Within r²SCAN, K4LiNp3O12 [#229] is found to have a bulk modulus of 80 GPa.

Within PET-OMAD-S (machine-learned potential), NbMo5N3 [P3m1] is found to have a bulk modulus of 292 GPa.

Within r²SCAN, La4Ag3Ga [#123] is found to have a bulk modulus of 54 GPa.

Nb6AgHg3 [#38] was studied in PBEsol, where its bulk modulus equals 142 GPa.

Within r²SCAN, BaW2TeO9 [#4] is found to have a bulk modulus of 64 GPa.

CuZn5 [#38] was studied in r²SCAN, where its bulk modulus equals 107 GPa.

Hg2SnS2Br2 [#14] was studied in r2SCAN+rVV10, where its bulk modulus equals 24 GPa.

HoCr6Ge4C [#166] was studied in r²SCAN, where its bulk modulus equals 98 GPa.